Task: estimate the PET-OMat-S+D3(BJ) (machine-learned potential) result for In2IClBr4 in P1, #1.
Answer: cell volume V 258.5 Å³ and number of atoms in the cell 8

Q: What does r2SCAN meta-GGA give for CdS2O7 (cadmium pyrosulfate) in P-1, #2?
A: The unit cell volume (Z = 4) is 642.4 Å³.

Q: What does PET-OMat-S (machine-learned potential) give for palladium germanide (PdGe2) in C2/m, #12?
A: The volume of the unit cell is 218.0 Å³, the number of formula units Z is 4 and the volume per atom is 18.16 Å³.

Q: What does PET-OMat-S (machine-learned potential) give for ordered Ga0.2Al0.8P in Cm, #8?
A: The cell volume is 417.7 Å³, the number of atoms in the cell is 20 and the volume per atom is 20.88 Å³.

Q: What does r2SCAN meta-GGA give for titanium gallium nitride (Ti7GaN2) in Fm-3m, #225?
A: The unit cell volume is 562.5 Å³ and the number of atoms in the cell is 40.

Q: What does r2SCAN meta-GGA give for CaSnSi2O7 in C2, #5?
A: The unit-cell volume (Z = 2) is 264.4 Å³.

Task: estimate the GFN1-xTB (tight binding) result for niobium molybdenum sulfide (NbMoS4) in P-6m2, #187.
Answer: volume of the unit cell 102.2 Å³ and number of atoms in the cell 6

Task: estimate the r2SCAN+D3(BJ) result for LiAgIn2Se4 in I-4.
Answer: unit cell volume 426.6 Å³ and number of formula units Z 2

Q: What does r2SCAN meta-GGA give for BaGe6N8 in Imm2, #44?
A: The cell volume (Z = 2) is 416.1 Å³ and the volume per atom is 13.87 Å³.

Task: estimate the r2SCAN meta-GGA result for V3Mn2Si3 in P63/mcm.
Answer: unit cell volume 200.2 Å³ and number of atoms in the cell 16

Task: estimate the PET-OMat-S (machine-learned potential) result for Ge2BiSbTe5 in Cm.
Answer: cell volume V (18 atoms) 599.5 Å³

Task: estimate the r2SCAN meta-GGA result for Sc2Ge5 in R-3m.
Answer: volume of the unit cell (hexagonal axes, Z = 3) 448.6 Å³

Task: estimate the PET-OMat-S (machine-learned potential) result for Rb4GeS4 in P-43m, #215.
Answer: cell volume (Z = 1) 305.4 Å³

Q: What does DFT (PBEsol) give for lanthanum zirconium scandium germanide (La2ZrScGe2) in Immm, #71?
A: The conventional cell volume (12 atoms) is 295.0 Å³.

Q: What does r2SCAN meta-GGA give for the Mn-Ni-Pd-Al compound MnNiPdAl in F-43m, #216?
A: The unit cell volume is 213.4 Å³, the number of formula units Z is 4 and the volume per atom is 13.34 Å³.

Task: estimate the r2SCAN meta-GGA result for the Y-Co-Sn compound YCo2Sn2 in P2_1/m, #11.
Answer: unit-cell volume (10 atoms) 193.2 Å³

Task: estimate the r2SCAN+rVV10 result for CdSn2F6·6H2O in P-1, #2.
Answer: volume of the conventional unit cell 297.5 Å³, number of atoms in the cell 27 and volume per atom 11.02 Å³

Q: What does r2SCAN meta-GGA give for hafnium iron silicide (HfFeSi3) in P6_3/mmc, #194?
A: The cell volume (Z = 2) is 146.4 Å³ and the volume per atom is 14.64 Å³.

Q: What does r2SCAN+SOC give for indium gallium scandium antimonide (InGa5ScSb7) in R3m, #160?
A: The volume of the conventional unit cell (hexagonal axes, 42 atoms) is 1290 Å³ and the volume per atom is 30.72 Å³.

Q: What does r2SCAN meta-GGA give for zinc germanide (ZnGe) in C2/m, #12 (remark: doubtful: it relaxed to a cell whose proportions differ from the given one's by over 8%)?
A: The conventional cell volume (Z = 4) is 154.6 Å³ and the volume per atom is 19.33 Å³.

Task: estimate the r2SCAN meta-GGA result for orthorhombic La2CoO4.
Answer: unit cell volume 383.8 Å³ and number of formula units Z 4

Q: What does DFT (PBEsol) give for yttrium platinum tin germanide (Y4Pt4Sn3Ge) in P-43m, #215?
A: The cell volume V (12 atoms) is 277.1 Å³.

Task: estimate the r2SCAN meta-GGA result for the Sc-Pd-Al compound ScPd5Al2 in I4/mmm, #139.
Answer: unit cell volume 238.9 Å³ and number of atoms in the cell 16

Task: estimate the DFT-LDA result for indium gallium phosphide (InGaP2) in P3m1, #156.
Answer: volume of the unit cell 178.1 Å³, number of formula units Z 2 and volume per atom 22.26 Å³